[hybrid DFT (HSE06)] CdSiP2 in I-42d: cell volume V (Z = 4) = 339.8 Å³, volume per atom = 21.24 Å³
[PBE+U] Eu₇TaSi₄ in Pmn2₁: unit cell volume = 691.4 Å³, number of formula units Z = 2
[DFT (r2SCAN)] MnP-type vanadium monosulfide: unit cell volume = 108.0 Å³, number of formula units Z = 4
[DFT-PBE] Zn₄S₃Se in P3m1: cell volume V = 168.2 Å³, number of formula units Z = 1